- graphitic tricarbon tetranitride [P-6m2]: HSE06 hybrid DFT calculated min. direct gap 2.97 eV
- tavorite LiFe(SO4)F [P-1]: r²SCAN+U calculated min. direct gap 3.36 eV
- LiBH4 [P213]: HSE06 hybrid DFT calculated min. direct gap 7.58 eV
- Tl2PtI6 [P21/c]: HSE06 hybrid DFT calculated min. direct gap 1.42 eV
- Te3O8 [C2]: HSE06 hybrid DFT calculated min. direct gap 3.30 eV
- Ruddlesden–Popper Sr4Ti3O10: HSE06 hybrid DFT calculated min. direct gap 3.72 eV
- CsBiF6 [R-3]: HSE06 hybrid DFT calculated min. direct gap 5.53 eV
- Rb3YCl6 [R-3]: r²SCAN0 calculated min. direct gap 7.67 eV, volumetric mass density 2.62 g/cc
- LuYO3 [Cm]: HSE06 hybrid DFT calculated min. direct gap 5.69 eV
- RbLiY2Se4 [R-3m]: HSE06 hybrid DFT calculated min. direct gap 3.49 eV
- europium oxide fluoride [P4/nmm]: HSE06 hybrid DFT calculated min. direct gap 3.04 eV
- Cu2Nb8O21 [C2/m]: HSE06 hybrid DFT calculated min. direct gap 2.15 eV
- NaBa2AgO4 [I4/mmm]: r²SCAN+rVV10 calculated min. direct gap 1.51 eV
- AgBiSbAs5P8 [Pnma]: r2SCAN meta-GGA calculated min. direct gap 1.71 eV
- iron(III) molybdate [Pm]: r²SCAN+U calculated min. direct gap 2.74 eV
- (NF3)(BrF5) [P21/m]: HSE06 hybrid DFT calculated min. direct gap 4.55 eV